Calculated properties

PBEsol gives Mg3CuAg4 (C222, No. 21) a mean density of states in a window of roughly ±0.4 eV centred on EF of 0.289 states/eV per atom and an excess enthalpy over a mechanical mixture of C222 Mg3Cu5 and C222 Mg3Ag5 of 13.90 meV atom⁻¹.